Computed values

A phosphorus substitutional on selenium in TlPt2Se3 in P-3m1, trigonal (in the growth that favours it most) was studied in r2SCAN with HSE06 band edges, where its formation energy with Fermi level at valence band top (charge +1) equals 0.92 eV, its formation energy with Fermi level at valence band top (charge 0) equals 0.98 eV and its formation energy with Fermi level at valence band top (charge -1) equals 1.37 eV. A fluorine substitutional on sulfur in SrAg2SiS4 in I222, orthorhombic (in the growth that favours it most) was studied in r2SCAN with HSE06 band edges, where its formation energy with Fermi level at valence band top (charge +1) equals 0.87 eV, its formation energy with Fermi level at valence band top (charge 0) equals 2.24 eV and its formation energy with Fermi level at valence band top (charge -1) equals 2.92 eV. Within r2SCAN+rVV10 with HSE06 band edges, an indium substitutional on zinc in ZnTe in P6_3mc, hexagonal (site 2b at 1/3 2/3 0.75, in the growth that favours it most) is found to have a formation energy with Fermi level at valence band top (charge +1) of -0.61 eV and a formation energy with Fermi level at valence band top (charge -1) of 2.84 eV. A vacancy on the antimony sublattice in InAl2Sb3 in Cc, monoclinic (site 4a at 0.13 0.09 0.39, in the growth that favours it most) was studied in r2SCAN+rVV10 with HSE06 band edges, where its formation energy with Fermi level at valence band top (charge +3) equals 2.69 eV, its formation energy with Fermi level at valence band top (charge +2) equals 2.65 eV, its formation energy with Fermi level at valence band top (charge +1) equals 2.12 eV, its formation energy with Fermi level at valence band top (charge 0) equals 2.57 eV, its formation energy with Fermi level at valence band top (charge -1) equals 3.01 eV and its formation energy with Fermi level at valence band top (charge -2) equals 4.22 eV. Within r2SCAN with HSE06 band edges, a nitrogen interstitial in Ca2NF in Fd-3m, cubic (in the growth that favours it most) is found to have a formation energy with Fermi level at valence band top (charge 0) of 2.43 eV. A vacancy on the oxygen sublattice in perovskite LaLuO3 (site 4c at 0.45 0.25 0.62, in the growth that favours it most) was studied in r2SCAN with HSE06 band edges (remark: further charges may be stable), where its formation energy with Fermi level at valence band top (charge +2) equals -6.40 eV, its formation energy with Fermi level at valence band top (charge +1) equals -3.32 eV, its formation energy with Fermi level at valence band top (charge 0) equals 0.78 eV, its formation energy with Fermi level at valence band top (charge -1) equals 6.17 eV and its formation energy with Fermi level at valence band top (charge -2) equals 11.57 eV. A germanium substitutional on arsenic in stibioclaudetite (SbAsO3) in P2_1/c, monoclinic (in the growth that favours it most) was studied in r2SCAN+rVV10 with HSE06 band edges (remark: further charges may be stable), where its formation energy with Fermi level at valence band top (charge +1) equals 0.15 eV, its formation energy with Fermi level at valence band top (charge 0) equals 1.98 eV and its formation energy with Fermi level at valence band top (charge -1) equals 3.76 eV. O on Se's site in zinc-blende CdSe in F-43m (in the growth that favours it most) was studied in r2SCAN+rVV10 with HSE06 band edges, where its formation energy with Fermi level at valence band top (charge 0) equals 0.84 eV and its formation energy with Fermi level at valence band top (charge -1) equals 3.17 eV. Within r2SCAN with HSE06 band edges, Hf on Y's site in YF3 in P63/m (in the growth that favours it most) is found to have a formation energy with Fermi level at valence band top (charge +1) of -6.66 eV, a formation energy with Fermi level at valence band top (charge 0) of 1.76 eV, a formation energy with Fermi level at valence band top (charge -2) of 20.46 eV and a formation energy with Fermi level at valence band top (charge -3) of 30.76 eV. Within r2SCAN with HSE06 band edges, a vacancy on the silver sublattice in AgZn2GaSe4 in I-42m, tetragonal (in the growth that favours it most) is found to have a formation energy with Fermi level at valence band top (charge +1) of 1.06 eV, a formation energy with Fermi level at valence band top (charge 0) of 1.04 eV and a formation energy with Fermi level at valence band top (charge -1) of 1.10 eV. Within r2SCAN with HSE06 band edges, a titanium substitutional on aluminum in Mg3Al2Si3O12 in Ia-3d, cubic (in the growth that favours it most) is found to have a formation energy with Fermi level at valence band top (charge +1) of -3.33 eV and a formation energy with Fermi level at valence band top (charge -1) of 7.48 eV. A lithium substitutional on mercury in MgHgCd2S4 in I-42m, tetragonal (in the growth that favours it most) was studied in r2SCAN+rVV10 with HSE06 band edges (remark: further charges may be stable), where its formation energy with Fermi level at valence band top (charge +1) equals 1.30 eV, its formation energy with Fermi level at valence band top (charge 0) equals 1.20 eV and its formation energy with Fermi level at valence band top (charge -1) equals 1.50 eV. Within r2SCAN with HSE06 band edges, an oxygen substitutional on fluorine in Y(CN2)F in P2_1/m, monoclinic (in equilibrium with the phases into which the crystal would decompose) (remark: further charges may be stable) is found to have a formation energy with Fermi level at valence band top (charge 0) of 2.81 eV and a formation energy with Fermi level at valence band top (charge -1) of 3.81 eV. An aluminum-on-magnesium antisite defect in T2-MgAl2C2 (in the growth that favours it most) was studied in r2SCAN with HSE06 band edges, where its formation energy with Fermi level at valence band top (charge +1) equals 0.13 eV and its formation energy with Fermi level at valence band top (charge 0) equals 2.61 eV. Within r2SCAN+rVV10 with HSE06 band edges, Se vacancy in CdZnSe2 in I-42d (in the growth that favours it most) (remark: further charges may be stable) is found to have a formation energy with Fermi level at valence band top (charge +2) of -0.20 eV, a formation energy with Fermi level at valence band top (charge +1) of 1.06 eV and a formation energy with Fermi level at valence band top (charge 0) of 1.65 eV. A nitrogen substitutional on selenium in Cu2CdSnTeSe3 in Cm, monoclinic (site 2a at 0.88 0 0.77, in the growth that favours it most) was studied in r2SCAN+rVV10 with HSE06 band edges, where its formation energy with Fermi level at valence band top (charge 0) equals 3.08 eV and its formation energy with Fermi level at valence band top (charge -1) equals 3.11 eV.